[HSE06] SrPbF6 (R-3, No. 148): cell volume (hexagonal axes) = 537.3 Å³, number of formula units Z = 3
[SevenNet-l3i5 (machine-learned potential)] Pb3Si5C4 (P3m1): unit cell volume = 217.8 Å³, number of atoms in the cell = 12, volume per atom = 18.15 Å³
[PET-OMat-S (machine-learned potential)] Hf2ZrMoC4 (Pmmm, No. 47): volume of the conventional unit cell (8 atoms) = 96.15 Å³
[r2SCAN+D3(BJ)-ATM] ScPt2Sn (P63/mmc): unit cell volume (Z = 2) = 147.8 Å³
[PBEsol] kesterite-type Cu2ZnSnSe4: unit cell volume = 362.4 Å³, number of atoms in the cell = 16
[r2SCAN+rVV10] C2H5IN6PbS (P21/c): cell volume V = 867.2 Å³, number of formula units Z = 4, volume per atom = 13.55 Å³
[r2SCAN] Nd2ZrC2Se (P63/mmc, No. 194): unit cell volume = 229.0 Å³, number of atoms in the cell = 12
[r2SCAN] Ta2WC2 (Immm): volume of the unit cell = 123.3 Å³, number of formula units Z = 2
[PBE] chalcopyrite LiInSe2: unit-cell volume = 432.9 Å³, number of atoms in the cell = 16
[r2SCAN+rVV10] Li4Sn (I4/m, No. 87): cell volume (10 atoms) = 180.5 Å³
[r2SCAN] Sr2CaIn2Sb4 (C2/m, No. 12): cell volume = 588.4 Å³, number of formula units Z = 2
[r2SCAN] La2Au3Al (Pmm2): cell volume V = 145.0 Å³, number of formula units Z = 1, volume per atom = 24.17 Å³